{"formula": "TaSb2", "sg": "C2/m", "xc": "HSE06 + SOC", "undoped conductivity over relaxation time (300 K) [×10¹⁸ per Ω m s]": 22, "undoped conductivity over relaxation time (600 K) [×10¹⁸ per Ω m s]": 27, "undoped conductivity over relaxation time (900 K) [×10¹⁸ per Ω m s]": 33}
{"formula": "LaPt2B", "sg": "P6_222", "xc": "r2SCAN + SOC", "remark": "The undoped crystal's own electrons and holes change the coefficient by 10 μV/K or more up to 10²¹ per cm³ at 300 K, up to 10²¹ at 600 K and up to 10²¹ at 900 K, and the second set's often at heavier doping and lower temperature too. Those values, of which some even have their sign reversed, hang on the overlap, and on giving electrons and holes the same relaxation time. r2SCAN can close a real gap. HSE06 gives these bands no gap", "undoped conductivity over relaxation time (a, 300 K) [×10¹⁸ per Ω m s]": 100, "undoped conductivity over relaxation time (a, 600 K) [×10¹⁸ per Ω m s]": 100, "undoped conductivity over relaxation time (a, 900 K) [×10¹⁸ per Ω m s]": 100, "undoped conductivity over relaxation time (c, 300 K) [×10¹⁸ per Ω m s]": 170, "undoped conductivity over relaxation time (c, 600 K) [×10¹⁸ per Ω m s]": 170, "undoped conductivity over relaxation time (c, 900 K) [×10¹⁸ per Ω m s]": 170}
{"formula": "ZrTi2Ni9", "sg": "R-3m", "xc": "r2SCAN + SOC", "remark": "The undoped crystal's own electrons and holes change the coefficient by 10 μV/K or more up to 10²¹ per cm³ at 300 K, up to 10²¹ at 600 K and up to 10²¹ at 900 K, and the second set's often at heavier doping and lower temperature too. Those values, of which some even have their sign reversed, hang on the overlap, and on giving electrons and holes the same relaxation time. HSE06 gives these bands no gap", "undoped conductivity over relaxation time (a, 300 K) [×10¹⁸ per Ω m s]": 71, "undoped conductivity over relaxation time (a, 600 K) [×10¹⁸ per Ω m s]": 74, "undoped conductivity over relaxation time (a, 900 K) [×10¹⁸ per Ω m s]": 79, "undoped conductivity over relaxation time (c, 300 K) [×10¹⁸ per Ω m s]": 100, "undoped conductivity over relaxation time (c, 600 K) [×10¹⁸ per Ω m s]": 99, "undoped conductivity over relaxation time (c, 900 K) [×10¹⁸ per Ω m s]": 100}
{"formula": "Sr2WN3", "sg": "P-1", "xc": "r2SCAN + SOC", "remark": "The undoped crystal's own electrons and holes change the coefficient by 10 μV/K or more up to 10¹⁹ per cm³ at 900 K, and the second set's often at heavier doping and lower temperature too. Those values, of which some even have their sign reversed, hang on the gap, and on giving electrons and holes the same relaxation time. r2SCAN usually makes a gap too narrow. HSE06 gives these bands a gap of 1.71 eV", "undoped conductivity over relaxation time (best conducting, 600 K) [×10¹⁸ per Ω m s]": 0.00025, "undoped conductivity over relaxation time (best conducting, 900 K) [×10¹⁸ per Ω m s]": 0.017, "undoped conductivity over relaxation time (second, 600 K) [×10¹⁸ per Ω m s]": 0.00022, "undoped conductivity over relaxation time (second, 900 K) [×10¹⁸ per Ω m s]": 0.014, "undoped conductivity over relaxation time (third, 600 K) [×10¹⁸ per Ω m s]": 0.00017, "undoped conductivity over relaxation time (third, 900 K) [×10¹⁸ per Ω m s]": 0.012}
{"formula": "BaYCuSe3", "sg": "Cmcm", "xc": "r2SCAN + SOC", "remark": "The undoped crystal's own electrons and holes change the coefficient by 10 μV/K or more up to 10¹⁸ per cm³ at 900 K, and the second set's often at heavier doping and lower temperature too. Those values hang on the gap, and on giving electrons and holes the same relaxation time. r2SCAN usually makes a gap too narrow. HSE06 gives these bands a gap of 1.68 eV", "undoped conductivity over relaxation time (a, 600 K) [×10¹⁸ per Ω m s]": 7.1e-05, "undoped conductivity over relaxation time (a, 900 K) [×10¹⁸ per Ω m s]": 0.0062, "undoped conductivity over relaxation time (b, 600 K) [×10¹⁸ per Ω m s]": 2.9e-05, "undoped conductivity over relaxation time (b, 900 K) [×10¹⁸ per Ω m s]": 0.0025, "undoped conductivity over relaxation time (c, 600 K) [×10¹⁸ per Ω m s]": 3.2e-05, "undoped conductivity over relaxation time (c, 900 K) [×10¹⁸ per Ω m s]": 0.0027}
{"formula": "CaGe3S4", "sg": "Cmcm", "xc": "HSE06 + SOC", "undoped conductivity over relaxation time (600 K) [×10¹⁸ per Ω m s]": 8.7e-05, "undoped conductivity over relaxation time (900 K) [×10¹⁸ per Ω m s]": 0.0060}
{"formula": "ScSe2", "sg": "C2/m", "xc": "r2SCAN + SOC", "remark": "The undoped crystal's own electrons and holes change the coefficient by 10 μV/K or more up to 10¹⁸ per cm³ at 900 K, and the second set's often at heavier doping and lower temperature too. Those values hang on the gap, and on giving electrons and holes the same relaxation time. r2SCAN usually makes a gap too narrow. HSE06 gives these bands a gap of 1.90 eV", "undoped conductivity over relaxation time (best conducting, 900 K) [×10¹⁸ per Ω m s]": 0.0064, "undoped conductivity over relaxation time (second, 900 K) [×10¹⁸ per Ω m s]": 0.0028, "undoped conductivity over relaxation time (third, 900 K) [×10¹⁸ per Ω m s]": 0.0024}
{"formula": "Ag2CdSnSe2S2", "sg": "Fmm2", "xc": "HSE06 + SOC", "undoped conductivity over relaxation time (a, 600 K) [×10¹⁸ per Ω m s]": 0.00072, "undoped conductivity over relaxation time (a, 900 K) [×10¹⁸ per Ω m s]": 0.026, "undoped conductivity over relaxation time (b, 600 K) [×10¹⁸ per Ω m s]": 0.00051, "undoped conductivity over relaxation time (b, 900 K) [×10¹⁸ per Ω m s]": 0.020, "undoped conductivity over relaxation time (c, 600 K) [×10¹⁸ per Ω m s]": 0.00051, "undoped conductivity over relaxation time (c, 900 K) [×10¹⁸ per Ω m s]": 0.019}
{"formula": "Ba4Sn2O", "sg": "P2_1/m", "xc": "r2SCAN + SOC", "remark": "The undoped crystal's own electrons and holes change the coefficient by 10 μV/K or more up to 10²⁰ per cm³ at 300 K, up to 10²⁰ at 600 K and up to 10²⁰ at 900 K, and the second set's often at heavier doping and lower temperature too. Those values, of which some even have their sign reversed, hang on the overlap, and on giving electrons and holes the same relaxation time. r2SCAN can close a real gap. HSE06 gives these bands no gap", "undoped conductivity over relaxation time (best conducting, 300 K) [×10¹⁸ per Ω m s]": 7.5, "undoped conductivity over relaxation time (best conducting, 600 K) [×10¹⁸ per Ω m s]": 15, "undoped conductivity over relaxation time (best conducting, 900 K) [×10¹⁸ per Ω m s]": 22, "undoped conductivity over relaxation time (second, 300 K) [×10¹⁸ per Ω m s]": 5.1, "undoped conductivity over relaxation time (second, 600 K) [×10¹⁸ per Ω m s]": 8.1, "undoped conductivity over relaxation time (second, 900 K) [×10¹⁸ per Ω m s]": 11}
{"formula": "Li2BaCd2Ge2", "sg": "R-3m", "xc": "HSE06 + SOC", "undoped conductivity over relaxation time (a, 300 K) [×10¹⁸ per Ω m s]": 160, "undoped conductivity over relaxation time (a, 600 K) [×10¹⁸ per Ω m s]": 160, "undoped conductivity over relaxation time (a, 900 K) [×10¹⁸ per Ω m s]": 170, "undoped conductivity over relaxation time (c, 300 K) [×10¹⁸ per Ω m s]": 85, "undoped conductivity over relaxation time (c, 600 K) [×10¹⁸ per Ω m s]": 85, "undoped conductivity over relaxation time (c, 900 K) [×10¹⁸ per Ω m s]": 87}
{"formula": "covellite CuS", "sg": "P63/mmc", "xc": "HSE06 + SOC", "undoped conductivity over relaxation time (300 K) [×10¹⁸ per Ω m s]": 280, "undoped conductivity over relaxation time (600 K) [×10¹⁸ per Ω m s]": 280, "undoped conductivity over relaxation time (900 K) [×10¹⁸ per Ω m s]": 280}
{"formula": "PdAg2S", "sg": "Cmcm", "xc": "r2SCAN + SOC", "remark": "The undoped crystal's own electrons and holes change the coefficient by 10 μV/K or more up to 10²¹ per cm³ at 300 K, up to 10²¹ at 600 K and up to 10²¹ at 900 K, and the second set's often at heavier doping and lower temperature too. Those values, of which some even have their sign reversed, hang on the overlap, and on giving electrons and holes the same relaxation time. r2SCAN can close a real gap. HSE06 gives these bands no gap", "undoped conductivity over relaxation time (a, 300 K) [×10¹⁸ per Ω m s]": 27, "undoped conductivity over relaxation time (a, 600 K) [×10¹⁸ per Ω m s]": 26, "undoped conductivity over relaxation time (a, 900 K) [×10¹⁸ per Ω m s]": 25, "undoped conductivity over relaxation time (b, 300 K) [×10¹⁸ per Ω m s]": 60, "undoped conductivity over relaxation time (b, 600 K) [×10¹⁸ per Ω m s]": 61, "undoped conductivity over relaxation time (b, 900 K) [×10¹⁸ per Ω m s]": 64}
{"formula": "ordered ZnSn0.5Si0.5As2", "sg": "I-4", "xc": "r2SCAN + SOC", "remark": "The undoped crystal's own electrons and holes change the coefficient by 10 μV/K or more up to 10¹⁸ per cm³ at 900 K, and the second set's often at heavier doping and lower temperature too. Those values hang on the gap, and on giving electrons and holes the same relaxation time. r2SCAN usually makes a gap too narrow. HSE06 gives these bands a gap of 1.31 eV", "undoped conductivity over relaxation time (600 K) [×10¹⁸ per Ω m s]": 0.00057, "undoped conductivity over relaxation time (900 K) [×10¹⁸ per Ω m s]": 0.021}
{"formula": "In2AlAsSe3", "sg": "Cm", "xc": "r2SCAN + SOC", "remark": "The undoped crystal's own electrons and holes change the coefficient by 10 μV/K or more up to 10¹⁸ per cm³ at 900 K, and the second set's often at heavier doping and lower temperature too. Those values hang on the gap, and on giving electrons and holes the same relaxation time. r2SCAN usually makes a gap too narrow. HSE06 gives these bands a gap of 1.36 eV", "undoped conductivity over relaxation time (best conducting, 600 K) [×10¹⁸ per Ω m s]": 0.0012, "undoped conductivity over relaxation time (best conducting, 900 K) [×10¹⁸ per Ω m s]": 0.038, "undoped conductivity over relaxation time (second, 600 K) [×10¹⁸ per Ω m s]": 0.00085, "undoped conductivity over relaxation time (second, 900 K) [×10¹⁸ per Ω m s]": 0.028, "undoped conductivity over relaxation time (third, 600 K) [×10¹⁸ per Ω m s]": 0.00051, "undoped conductivity over relaxation time (third, 900 K) [×10¹⁸ per Ω m s]": 0.016}
{"formula": "Li3CuO3", "sg": "P42/mnm", "xc": "r2SCAN + SOC", "remark": "The undoped crystal's own electrons and holes change the coefficient by 10 μV/K or more up to 10¹⁸ per cm³ at 900 K, and the second set's often at heavier doping and lower temperature too. Those values hang on the gap, and on giving electrons and holes the same relaxation time. r2SCAN usually makes a gap too narrow; The holes are so heavy that they may hop rather than move in bands, which the calculation assumes", "undoped conductivity over relaxation time (a, 900 K) [×10¹⁸ per Ω m s]": 0.0013, "undoped conductivity over relaxation time (c, 900 K) [×10¹⁸ per Ω m s]": 0.00027}
{"formula": "NaBaPdH3", "sg": "P6_3/mmc", "xc": "r2SCAN + SOC", "undoped conductivity over relaxation time (a, 900 K) [×10¹⁸ per Ω m s]": 0.00014, "undoped conductivity over relaxation time (c, 900 K) [×10¹⁸ per Ω m s]": 0.00039}